Calculated properties

We ran r2SCAN on Na₃Cu₃As₂ (No. 166) and found that its net moment per formula unit is 0.00 μB. When Na₂SnSeCl₂ (No. 129) is calculated with r²SCAN+rVV10, the net magnetic moment is 0.00 μB per formula unit. When SrPa2Pt3P3 (P-6m2) is calculated with r2SCAN, the total magnetic moment per formula unit is 0.00 μB. When ZnSeF6 (P63mc) is calculated with r²SCAN+rVV10, the total magnetic moment is 0.00 μB/formula unit. When Ce₃Ru₂Au₂Si₄ (No. 71) is calculated with r2SCAN, the total spin moment is 0.00 μB per formula unit. We ran r²SCAN+U on Bi₆VO₈(PO₄)₂ (No. 5) and found that its magnetic moment is 0.00 μB/formula unit. When Y₂CuMnO₅ (No. 31) is calculated with r²SCAN+U, the magnetic moment is 0.00 μB/formula unit. When CsRbO (No. 160) is calculated with r²SCAN+rVV10, the net moment per formula unit is 0.00 μB. We ran r2SCAN on DyMg₂In₃ (No. 123) (remark: 4f moments left out) and found that its magnetic moment is 0.42 μB per formula unit. We ran r²SCAN+rVV10 on C₁₁H₁₅CuN₃O₅ (No. 2) and found that its magnetic moment per formula unit is 1.00 μB. We ran HSE06 on MgCdS₂ (No. 122) and found that its net magnetic moment is 0.00 μB per formula unit. When Sb₇Te (No. 166) is calculated with r²SCAN+rVV10, the net magnetic moment is 0.00 μB per formula unit. We ran r2SCAN on FeCo₅Ge₃ (No. 193) and found that its magnetic moment is 4.5 μB per formula unit. We ran r2SCAN on Ca₃SiN (No. 221) and found that its net moment is 0.59 μB/formula unit. We ran BEEF-vdW on MnPd₂Au₃Ni₆ (No. 25) (remark: another spin order may be lower) and found that its magnetic moment is 7.04 μB/formula unit. We ran PBEsol on Fe₃Sn (No. 223) (remark: another spin order may be lower) and found that its magnetic moment is 7.15 μB per formula unit. We ran HSE06 on wurtzite manganese(II) oxide and found that its magnetic moment per formula unit is 0.00 μB. We ran r²SCAN+rVV10 on Cu₃AsP (No. 129) and found that its net moment is 0.00 μB/formula unit. When BiGa₂FeO₆ (No. 146) is calculated with PBEsol+SOC (remark: not the ground state), the total spin moment is 4.99 μB/formula unit. We ran r2SCAN on KZn4SnAs2 (R-3m) and found that its magnetic moment is 0.00 μB per formula unit. When Th₁₃Co₈Au₆Sn₁₃ (No. 146) is calculated with r2SCAN, the magnetic moment is 0.00 μB/formula unit. When WSiC₂ (No. 194) is calculated with r2SCAN, the total magnetic moment is 0.00 μB/formula unit. When Ca₄Pd₅Au₃ (No. 10) is calculated with r2SCAN, the net magnetic moment is 0.00 μB/formula unit. We ran PBEsol on Fe₃Ni₂ (No. 12) and found that its net magnetisation per formula unit is 8.71 Bohr magnetons. When Hf2CoCuGa2 (P3m1) is calculated with r2SCAN, the magnetic moment per formula unit is 0.00 μB. When Li₂Ba₈Mn₂WTe₃O₂₄ (No. 160) is calculated with r²SCAN+U, the total spin moment per formula unit is 0.00 μB. When La₂TiVO₆ (No. 14) is calculated with r²SCAN+U, the total magnetic moment is 0.00 μB per formula unit. When BeSiP2 (I-42d) is calculated with r2SCAN, the magnetic moment is 0.00 μB/formula unit. When CaSc₂Zr₁₀C₈O₈ (No. 166) is calculated with r2SCAN, the total magnetic moment is 0.00 μB per formula unit. When Ag2PbZnS4 (I-4) is calculated with r²SCAN+rVV10, the total magnetic moment is 0.00 μB per formula unit. We ran r²SCAN+rVV10 on KNa5P2 (Immm) and found that its net moment per formula unit is 0.00 μB. When magnesium orthotellurate (No. 148) is calculated with r2SCAN, the net moment per formula unit is 0.00 μB.